Calculated properties

Within r2SCAN meta-GGA, Cu2HfTeSeS (space group C2/m) (calculated at 300 K) is found to have a cubic forces at classical thermal displacements percent of harmonic of 21, a four phonon percent of heat carrying phonons scattering of 9 and a tunnelling percent of conductivity of 4. Within HSE06 hybrid DFT, Na2Co(CO3)2 (space group P-1) is found to have a sizes of the largest moments within atomic spheres (Co) of 2.66 μB. Within r2SCAN+rVV10, MnTiS4 (space group P2/m) is found to have a hole density of states mass of 0.65 m_e, an effective density of valence states at 300 K of 1.3e+19 per cm³ and a distance to the next valence band of its spin of 0.03 eV. Within r2SCAN meta-GGA, the Mössbauer hyperfine parameters of 237Np in NpTi2O6 (space group C2/m) is found to have an isomer shift against NpAl2 (Np) of -5 mm/s. C2N2Te3 (space group Pnma) (under 0.5 GPa pressure) was studied in rVV10, where its mean electron mass equals 0.62 electron masses. Hole-type charge carriers in Hg3Se2S (space group Cc) was studied in r2SCAN+SOC (remark: The undoped crystal's own electrons and holes change the coefficient by 10 μV/K or more up to 10¹⁹ per cm³ at 300 K, up to 10²⁰ at 600 K and up to 10²⁰ at 900 K, and the second set's often at heavier doping and lower temperature too. Those values, of which some even have their sign reversed, hang on the gap, and on giving electrons and holes the same relaxation time. r2SCAN can close a real gap. HSE06 gives these bands no gap), where its highest power factor over relaxation time (with a coefficient of at least 100 microvolt per K, 300 K) equals 9.9 ×10¹⁰ W/(m K² s). Within MS-B86bl, Pb_Si (site 1 of 2) in Pt2Si (space group P31m) (1 of 9 replaced) is found to have a substitution energy of 3.6 eV. Within r2SCAN+U, Mn2ScInO6 (space group R3) (calculated at 300 K) is found to have a cubic forces at classical thermal displacements percent of harmonic of 16, a four phonon percent of heat carrying phonons scattering of 3 and a tunnelling percent of conductivity of 3. Within r2SCAN meta-GGA, Cl interstitial migration in SnO (tetragonal, +1 charge state) (remark: this method missed its lab check) is found to have a migration barrier (within the (0 0 1) plane) of 1.03 eV. Within r2SCAN+rVV10, spinel Lu2CdSe4 (calculated at 600 K) is found to have a frequency below which heat is carried (50%) of 24 cm-1 and a frequency below which heat is carried (90%) of 67 cm-1. CoPd7As2 (space group I4/mmm) was studied in GGA-PBEsol, where its largest atomic moment equals 2.20 μB, its magnetisation equals 0.00 T, its size of the spin polarisation at Fermi level equals 0.00 % and its lead of parallel spins over the best other order equals -16 meV per magnetic atom. CaYGa2 (space group Amm2) was studied in r2SCAN meta-GGA, where its energy of formation equals -0.6 eV per atom. Nb3Rh2Ir3 (space group Pmmm) was studied in r2SCAN meta-GGA, where its shear modulus equals 128 GPa, its Young's modulus equals 333 GPa, its Poisson ratio equals 0.30, its density equals 14.4 g/cm³, its hydrostatic bulk modulus equals 278 GPa and its universal anisotropy index equals 0.27. BaFe2O4 (space group Cmc21) was studied in r2SCAN+U and HSE06, where its largest longitudinal e equals 0.67 C/m², its largest longitudinal d equals 8.6 pC/N, its largest shear d equals 10.2 pC/N, its size of hydrostatic d equals 3.6 pC/N, its largest longitudinal g equals 80.9 mV m/N and its largest thickness coupling k2 equals 3.7 %. C10H16ClCuN4S2 (space group C2/c) was studied in HSE06 hybrid DFT, where its theoretical band gap equals 4.3 eV. Within r2SCAN meta-GGA, YMg15 (space group P-6m2) is found to have a permittivity at 633 nm (ε1) of -25 and a permittivity at 633 nm (ε2) of 13. a LuIr2 (110)/La2Zr2O7 (110) stack was studied in r2SCAN+rVV10 (remark: this method failed a lab check: work of separation), where its work of separation equals 1.42 J/m². the cubic ZrO2 (110)/Ca2Al2O5 (010) heterointerface was studied in r2SCAN+rVV10 with HSE06 band edges, where its valence offset (film less substrate) equals -0.364 eV and its conduction offset (film less substrate) equals -0.658 eV. Within GGA-PBEsol, PtPdAl2 (space group Fm-3m) (remark: without LO-TO splitting) is found to have a top optical phonon of 294 cm⁻¹. A (101)-oriented surface of DyCr2Si2 (space group I4/mmm) (terminated by half a layer of Dy, with Cr beneath) was studied in r2SCAN meta-GGA, where its surface energy equals 2.0 J/m². Within r2SCAN meta-GGA, Mn2FeRu (space group P4mm) is found to have a net moment of 0.8 μB per atom. Within HSE06 hybrid DFT, S substituting for Sb in Ga5PAs3Sb (space group Cm) (1 in 5) is found to have a theoretical widest gap near the Fermi level of 1.165 eV and a theoretical gap between filled and empty levels of 0.000 eV. Ni8Si2B (space group C2/m) was studied in r2SCAN meta-GGA, where its reflectance (450 nm) equals 48 %, its reflectance (550 nm) equals 52 %, its reflectance (633 nm) equals 57 % and its reflectance (650 nm) equals 58 %. Within r2SCAN meta-GGA, Y4GeO8 (space group Pnma) (at 600 K) is found to have a cubic forces at classical thermal displacements percent of harmonic of 20, a four phonon percent of heat carrying phonons scattering of 26 and a tunnelling percent of conductivity of 39.